Simulation summary

CeIrGa3 [Fmm2] by DFT-r2SCAN => unit cell volume 379.5 Å³, number of formula units Z 4
CoPd2Ni [R3m] by DFT-PBEsol => volume of the conventional unit cell (hexagonal axes, Z = 3) 152.2 Å³
Sc6RuTe2 [P-62m] by DFT (LDA) => unit cell volume 185.0 Å³, number of formula units Z 1
ScAl6C2Te2 [Pm] by DFT-PBEsol => unit cell volume (Z = 1) 199.0 Å³
SnSi2Ge [P3m1] by PBE+SOC => unit cell volume 100.4 Å³, number of atoms in the cell 4, volume per atom 25.09 Å³
TaSnPtS6 [Cm] by BEEF-vdW => unit cell volume 421.8 Å³, number of atoms in the cell 18, volume per atom 23.43 Å³
Zr6AlGa2N3 [C2/m] by DFT-PBEsol => volume of the unit cell (Z = 2) 380.3 Å³
NbSn2PtTe7Se [Pm] by SCAN+rVV10 => volume of the conventional unit cell (Z = 1) 345.8 Å³
Ca3Au2Sb2 [C2/m] by r2SCAN+rVV10 => unit cell volume 366.7 Å³, number of formula units Z 2, volume per atom 26.19 Å³
CsScO2 [Pna21] by DFT-r2SCAN => unit cell volume 336.3 Å³, number of formula units Z 4, volume per atom 21.02 Å³
cubic ReO3 [Pm-3m] by WC => unit cell volume 53.20 Å³, number of atoms in the cell 4, volume per atom 13.30 Å³
TaWSe4 [C2/m] by PBE+D3(BJ) => cell volume V (24 atoms) 492.8 Å³
Ta2ZrMoP4 [P3m1] by DFT (LDA) => cell volume V 124.3 Å³, number of atoms in the cell 8
Ba5Al5Si [P-6m2] by DFT-r2SCAN => unit-cell volume 345.1 Å³, number of atoms in the cell 11, volume per atom 31.37 Å³
RbUOSe2 [P21/m] by r2SCAN+rVV10 => cell volume V (Z = 2) 287.9 Å³, volume per atom 28.79 Å³
CsK2Bi [Fm-3m] by HSEsol => unit cell volume 653.3 Å³, number of formula units Z 4
Na2LiGaI4 [I4/mmm] by PET-OMat-S (machine-learned potential) => unit cell volume (Z = 2) 540.0 Å³
Al3GaPAs2Sb [P1] by DFT-HSE06 => unit cell volume 189.3 Å³, number of formula units Z 1, volume per atom 23.67 Å³
AsGaO2S [P4mm] by vdW-DF2 => volume of the conventional unit cell (Z = 1) 79.55 Å³
distrontium cuprate (Sr2CuO3) [Immm] by MACE-MPA-0 (machine-learned potential) => conventional cell volume (Z = 2) 179.3 Å³, volume per atom 14.94 Å³
ThCoGa3 [I4mm] by DFT (LDA) => cell volume V 172.0 Å³, number of atoms in the cell 10
FeAs [P63/mmc] by PET-OMat-S (machine-learned potential) => unit cell volume 56.83 Å³, number of atoms in the cell 4, volume per atom 14.21 Å³
HfSSe [P3m1] by DFT (LDA) => volume of the conventional unit cell 66.61 Å³, number of atoms in the cell 3, volume per atom 22.20 Å³
LaTaN2O [Pmc21] by DFT-r2SCAN => unit-cell volume (10 atoms) 133.4 Å³